LiSb3O4I2 in Amm2, No. 38 by r²SCAN+D4 → mean electronic relative permittivity 6.756, long-wavelength refractive index (mean over directions) 2.599
SrPbTeO6 in P312, No. 149 by DFT (LDA) → mean electronic relative permittivity 3.898, long-wavelength refractive index (mean over directions) 1.974, birefringence (extraordinary less ordinary index) -0.280
In4SnO8 in C2/m, -2.4% uniaxial strain along [001] by DFT-PBEsol (remark: doubtful) → mean electronic relative permittivity 4.594, long-wavelength refractive index (mean over directions) 2.143
MgHgBeS3 in P3m1 by DFT-PBEsol (remark: doubtful) → mean electronic relative permittivity 6.185, long-wavelength refractive index (mean over directions) 2.487
cubic boron phosphide by DFT-PBEsol → mean electronic relative permittivity 9.336, mean lattice thermal conductivity at 300 K 498.7 W/(m K), mean lattice thermal conductivity at 300 K with a single isotope of each element 557.9 W/(m K), long-wavelength refractive index (mean over directions) 3.055, birefringence (extraordinary less ordinary index) 0.000 [measured: electronic permittivity 8.6 (zincblende), thermal conductivity 500 W/(m K) (cubic, 298 K), refractive index 3.1 (at 589 nm)]
Ra4Sr2Se5S in C2/m, No. 12 by DFT-PBEsol → mean electronic relative permittivity 5.298, long-wavelength refractive index (mean over directions) 2.302
AuGaS2 in I-42m, No. 121 by r²SCAN+D3(BJ) → mean electronic relative permittivity 6.291, long-wavelength refractive index (mean over directions) 2.508, birefringence (extraordinary less ordinary index) -0.083
zinc-blende cadmium sulphide by DFT-PBEsol (remark: doubtful) → mean electronic relative permittivity 6.470, long-wavelength refractive index (mean over directions) 2.544 [measured: electronic permittivity 5.27 (zincblende), refractive index 2.5 (hawleyite, at 589 nm)]
CsAuCdSe2 in Cmme, No. 67 by DFT-PBEsol → mean electronic relative permittivity 6.001, long-wavelength refractive index (mean over directions) 2.450
Ca2Sc3GaTe8 in Pm, on the lattice of Ca2Al3GaTe8 by DFT-PBEsol (remark: doubtful) → mean electronic relative permittivity 10.89, long-wavelength refractive index (mean over directions) 3.300